We ran DFT (PBEsol) on IrIn₂ (space group Fm3̄m) and found that its cell volume (12 atoms) is 252.8 Å³. When Cs2Ag2TiS4 (space group P42/mcm) is calculated with DFT (r2SCAN), the volume of the conventional unit cell is 506.3 Å³, the number of atoms in the cell is 18 and the volume per atom is 28.13 Å³.